Computed values

LaCuFeO₄(O₂) (P1, triclinic)
functional: r²SCAN+U
stiffness matrix element C11: 108 GPa
stiffness matrix element C12: 46.9 GPa
stiffness matrix element C13: 53.9 GPa
stiffness matrix element C22: 116 GPa
stiffness matrix element C23: 55.5 GPa
stiffness matrix element C33: 148 GPa

RbK2TcO4 (I-42m)
functional: r²SCAN
stiffness matrix element C11: 82.9 GPa
stiffness matrix element C12: 28.2 GPa
stiffness matrix element C13: 22.9 GPa
stiffness matrix element C33: 32.7 GPa
stiffness matrix element C44: 8.9 GPa
stiffness matrix element C66: 7.5 GPa

DyCdGa (P-62m, hexagonal)
functional: r²SCAN
stiffness matrix element C11: 144 GPa
stiffness matrix element C12: 37.8 GPa
stiffness matrix element C13: 48.7 GPa
stiffness matrix element C33: 131 GPa
stiffness matrix element C44: 66.1 GPa

Ti6CuGa (P4/mmm)
functional: r²SCAN
stiffness matrix element C11: 167 GPa
stiffness matrix element C12: 85.1 GPa
stiffness matrix element C13: 90.2 GPa
stiffness matrix element C33: 168 GPa
stiffness matrix element C44: 65.2 GPa
stiffness matrix element C66: 73.1 GPa

PtGaAl (F-43m)
functional: r²SCAN
stiffness matrix element C11: 174 GPa
stiffness matrix element C12: 124 GPa
stiffness matrix element C44: 40.3 GPa

AgAlP₂Se₆ (C2, monoclinic)
functional: r²SCAN+rVV10
stiffness matrix element C44: 7.0 GPa
stiffness matrix element C55: 7.2 GPa
stiffness matrix element C66: 30.9 GPa
stiffness matrix element C15: 0.7 GPa
stiffness matrix element C25: -1.1 GPa
stiffness matrix element C35: -0.2 GPa

Sr₂Ca₂IrO₆ (C2, monoclinic)
functional: r²SCAN
stiffness matrix element C11: 209 GPa
stiffness matrix element C12: 94.3 GPa
stiffness matrix element C13: 63.5 GPa
stiffness matrix element C22: 160 GPa
stiffness matrix element C23: 82.7 GPa
stiffness matrix element C33: 189 GPa

Sr2SnN2 (Cmce)
functional: r²SCAN
stiffness matrix element C44: 40.1 GPa
stiffness matrix element C55: 45.7 GPa
stiffness matrix element C66: 43.1 GPa